compound, symmetry, case, method, isomer shift against EuF3 (Eu) [mm/s], quadrupole coupling (Eu) [mm/s], field gradient Vzz (Eu) [×10²¹ V/m²], field gradient's asymmetry (Eu)
SrEuVO2Br2, "I4mm, No. 107", europium-151 Mössbauer spectra, r²SCAN, -13.2, 11.58, 9.21, 0.02